r2SCAN+rVV10 predicts that tetragonal NOClF$_{4}$ (No. 108) has an electron eff. mass (ab plane) of 2.7 mₑ and an electron effective mass along the c axis of 5.5 mₑ.
DFT-HSE06 predicts that Sr2HgNpO6 (C2/m) has a calculated energy band gap of 2.8 eV.
r2SCAN+rVV10 predicts that melt-quenched amorphous AlHfLaO$_{x}$ (Al:Hf:La = 65:19:16) (remark: a learned potential made the glass; this method failed its lab check; its conductivities tend to be low) has a κ$_{AF}$ at room temperature of 0.917 W/mK and a thermal diffusivity a (T = 300 K) of 0.383 mm²/s.
DFT-r2SCAN predicts that Ti4CoIrAl4 (P-1) (remark: doubtful: the cells may be in different spin or electronic states, so their differences needn't come from the stated change) has a cell volume per atom of 15 Å³ per atom.